Calculations on Ge3As4 (P63/m) with PBEsol yield a unit-cell volume of 368.6 Å³ and a number of formula units Z of 2.

With r2SCAN, we obtain for Ba₂Cu₃O₇Tm (No. 47) a unit-cell volume of 169.9 Å³ and a number of formula units Z of 1.

Calculations on CaCl₂ (No. 225) with PET-MAD-S 1.6+D3(BJ) (machine-learned potential) yield a unit-cell volume (Z = 4) of 295.8 Å³.

With PBEsol, we obtain for PdCuIn2Bi (P3m1) a unit-cell volume (Z = 1) of 105.1 Å³.

Calculations on CZr₃ (No. 71) with MS1 yield a unit-cell volume of 153.8 Å³ and a number of formula units Z of 2.

With HSE06, we obtain for Ir₂Si (No. 189) a unit-cell volume of 123.6 Å³ and a number of atoms in the cell of 9.

Calculations on SiTaTi (No. 156) with PW91 yield a unit-cell volume of 50.57 Å³ and a number of formula units Z of 1.

With r2SCAN+rVV10, we obtain for Br₅Cs₂ISn₂ (No. 127) a unit-cell volume (20 atoms) of 781.2 Å³ and a volume per atom of 39.06 Å³.

Calculations on AlN₂Y (No. 166) with rev-vdW-DF2 yield a unit-cell volume (hexagonal axes) of 138.8 Å³ and a number of formula units Z of 3.

With MACE-MPA-0 (machine-learned potential), we obtain for ClCuMgP (No. 119) a unit-cell volume of 305.9 Å³ and a number of formula units Z of 4.

With PBE, we obtain for fcc Ni a unit-cell volume (4 atoms) of 43.47 Å³.

Calculations on Cs₆Cu₂OS (No. 164) with SevenNet-l3i5 (machine-learned potential) yield a unit-cell volume (Z = 1) of 492.3 Å³ and a volume per atom of 49.23 Å³.

Calculations on H₂Ti (No. 136) with PBEsol (remark: doubtful: it relaxed to a cell whose proportions differ from the given one's by over 8%) yield a unit-cell volume of 46.51 Å³ and a number of atoms in the cell of 6.

Calculations on Sc4AuCu2Cd (R-3m) with SevenNet-0 (machine-learned potential) yield a unit-cell volume (hexagonal axes, Z = 3) of 461.9 Å³.

Calculations on ScH2I (P-3m1) with r2SCAN yield a unit-cell volume of 125.9 Å³ and a number of formula units Z of 2.

Calculations on CoNiSi₄ (No. 166) with r2SCAN yield a unit-cell volume (hexagonal axes, 18 atoms) of 227.7 Å³.